DFT results

pyrochlore sodium antimonate, for T = 300 K
functional: r2SCAN meta-GGA
lattice thermal conductivity (k_L): 3.8 W/(m·K)
isotopically pure κ_ph: 3.8 W/(m·K)
lattice thermal conductivity at a grain size of 100 nm: 2.9 W/(m·K)
lattice heat diffusivity: 1.6 mm²/s
isochoric volumetric heat capacity: 2.37 MJ/(m³ K)
mode-heat-capacity-weighted average anharmonic linewidth as a percentage of frequency: 3.6

Mg4CdS5 in I-4m2, at 300 K
functional: r2SCAN meta-GGA
lattice contribution to the thermal conductivity parallel to a: 15 W/(m·K)
κ_L along b: 15 W/(m·K)
κ_ph ∥ c: 6.0 W/(m·K)